We ran r2SCAN with HSE06 band edges on a N antisite on the In site in Ga7 In1 N8 (Cm, #8) and found that its 300 K emission peak width (FWHM) for capture of a VBM hole by the 0 charge state is 0.47 eV.